Simulation summary

Crystal  Symmetry  Functional  Formation energy [eV per atom]
Rb₂Cu(SO₄)₂·6H₂O  P2₁/c  r²SCAN+U  -1.39